DFT results

- Al₄FeY (Pmma, no. 51): r²SCAN total spin moment 0.00 μB per formula unit
- Cl₄CsGd (P1̄, no. 2): r2SCAN+rVV10 net magnetic moment 0.00 μB/formula unit
- Mn₂Sb (dimanganese antimonide) (P4/nmm, no. 129): WC (remark: not the ground state) total magnetic moment per formula unit 4.73 μB
- C₄NNb₅ (P3m1, no. 156): r²SCAN total magnetic moment 0.00 μB per formula unit
- CoCu₅Pd₆ (Immm, no. 71): r²SCAN magnetic moment 2.9 μB/formula unit
- FeCoB2 (Pmn21): DFT-LDA total spin moment per formula unit 1.10 μB
- CrNaSe₂ (R3̄m, no. 166): GGA-PBEsol total spin moment 3.0 μB/formula unit
- Cd2ScAsO6 (R-3): HSE total spin moment 0.00 μB per formula unit
- PdRuZr₄ (P4/mcc, no. 124): r²SCAN magnetic moment per formula unit 0.00 μB
- HfHg (P-3m1): r²SCAN magnetic moment 0.00 μB/formula unit
- Cr3BGe (I4/mcm): GGA-PBE net magnetic moment 0.00 μB/formula unit
- As₇CIn₇S₃₂Si (P1, no. 1): r2SCAN+rVV10 total spin moment 0.00 μB per formula unit
- L10 NiPt: HSE total magnetic moment 1.52 μB per formula unit
- RuSc₂Zn₃ (R3̄m, no. 166): r²SCAN net moment 0.00 μB/formula unit
- P₂PtTi₃ (Cmcm, no. 63): r2SCAN+rVV10 total spin moment 0.00 μB/formula unit
- SrCu2GeS4 (I-42m): r2SCAN+rVV10 total magnetic moment 0.00 μB per formula unit
- Ag₂GaITe₂ (I4̄m2, no. 119): HSE magnetic moment per formula unit 0.00 μB
- CInMnMo (P3̄m1, no. 164): r²SCAN net magnetic moment 2.4 μB/formula unit
- Ca₂O₁₆Se₇ (P1, no. 1): r²SCAN net moment 0.00 μB per formula unit
- Zn4Sn5Sb6Te (F-43m): r2SCAN+rVV10 net magnetic moment 0.00 μB/formula unit
- CsO₈Pt₄ (C2/m, no. 12): HSE magnetic moment 0.00 μB/formula unit
- Ni2AsPO8 (Imm2): TPSS (remark: another spin order may be lower) total magnetic moment per formula unit 2.00 μB
- wurtzstannite copper cadmium germanium sulfide: r2SCAN+rVV10 magnetic moment 0.00 μB/formula unit
- Ni₉Sn₂Zn (P4/mmm, no. 123): r²SCAN total spin moment 1.98 μB/formula unit